Simulation summary

When Hf3Ta2B6 (Cmmm, No. 65) is calculated with r²SCAN, the unit-cell volume (22 atoms) is 251.2 Å³.